Computed values

formula	space group	theory	result
rhombohedral Cd2AsI	R-3m, No. 166	DFT (PBE)	unit cell volume (hexagonal axes) 334.1 Å³; number of atoms in the cell 12
tetragonal scheelite BVO	I41/a, No. 88	r²SCAN+rVV10	unit cell volume (Z = 4) 301.7 Å³